- AlPS$_4$ in I222, No. 23: PET-OMAD-S+D3(BJ) (machine-learned potential) (remark: doubtful: it relaxed to a cell whose proportions differ from the given one's by over 8%) relative energy E$_{rel}$ (reference: I$\bar{4}$ structure) 23.58 meV per atom